Simulation summary

[r2SCAN] LaScNi10 (Pmmm): main component Vzz of the EFG tensor at La = 6.71 ×10²¹ V/m², quadrupole asymmetry parameter for lanthanum = 0.37, absolute value of eQV_zz/h at the lanthanum nucleus = 33.4 MHz, highest-frequency La NQR line = 7.06 MHz, main component Vzz of the EFG tensor at Sc = 3.95 ×10²¹ V/m², quadrupole asymmetry parameter for scandium = 0.11